copper(II) pyrovanadate (Cu<sub>2</sub>V<sub>2</sub>O<sub>7</sub>) in Pnma, #62 by r2SCAN+U => total magnetic moment 0.00 μB/formula unit
IrCs2Cl6 in Fm-3m, No. 225 by GGA-PBE => magnetic moment 1.00 μB per formula unit
VMoSe<sub>2</sub>Te<sub>2</sub> in P3m1, #156 by PBE+D3(BJ) (remark: another spin order may be lower) => net moment 0.80 μB/formula unit
Ag<sub>2</sub>CoSnS<sub>4</sub> in I-42m, #121 by HISS => magnetic moment per formula unit 0.00 μB
CsNa2CeCl6 in R3 by HSE (remark: another spin order may be lower) => total spin moment 1.0 μB/formula unit
BaCa<sub>7</sub>Sn<sub>16</sub>O<sub>40</sub> in Fmm2, #42 by HSE => total spin moment 0.00 μB/formula unit
Ac<sub>5</sub>Si<sub>3</sub> in I4/mcm, #140 by r²SCAN => magnetic moment 0.00 μB per formula unit
Ba<sub>3</sub>SbBr<sub>3</sub> in Pm-3m, #221 by r2SCAN+rVV10 => magnetic moment 0.00 μB/formula unit
Co<sub>2</sub>FeAl<sub>4</sub> in I4mm, #107 by vdW-DF-cx (remark: another spin order may be lower) => total magnetic moment per formula unit 2.90 μB
Mn3Ni2Be20Al5 in Cmc21 by r²SCAN => magnetic moment per formula unit 0.00 μB
Th<sub>2</sub>SnTe in Fm-3m, #225 by r²SCAN => magnetic moment 1.45 μB/formula unit
ZrTi<sub>2</sub>Ge in P4<sub>2</sub>/n, #86 by r²SCAN => total magnetic moment per formula unit 0.00 μB
Heusler TiCo<sub>2</sub>Al in Fm-3m, #225 by r2SCAN+SOC => total magnetic moment per formula unit 1.00 μB
CaBi<sub>2</sub>XeO<sub>4</sub> in P4/mmm, #123 by r2SCAN+rVV10 => total magnetic moment 0.00 μB per formula unit
Y<sub>3</sub>MnAl<sub>3</sub>Pb<sub>2</sub> in P-62m, #189 by r²SCAN (remark: another spin order may be lower) => magnetic moment per formula unit 2.86 μB
Cd<sub>2</sub>Mn<sub>2</sub>SeTe<sub>3</sub> in P3m1, #156 by HSE03 (remark: not the ground state) => total magnetic moment 10.0 μB/formula unit